Computed values

r2SCAN predicts that rock-salt magnesium telluride (MgTe) has a coefficient of linear expansion at 300 K averaged over the three principal axes of 19.48 ×10⁻⁶ K⁻¹, a Grüneisen constant γ at 300 K of 1.948, a Cp (300 K) of 49.68 J/(mol K) and an entropy at 298.15 K of 78.90 J/(mol K). As measured, MgTe (phase not stated) has a standard entropy of 74.48 J/(mol K) (298.15 K).
PBEsol+DMFT gives CsSbV (P4/nmm) an electronic specific heat coefficient of 20.013 mJ/(mol K²).
r2SCAN gives YGe3 (Cmcm) a molar electronic heat capacity Ce of 0.8 J/(mol K).
r2SCAN, quasi-harmonic to first order, at constant pressure, with the electrons' part, if any gives AsGeW (C2/m) a Cp(300 K) from r2SCAN of 70.5 J/(mol K).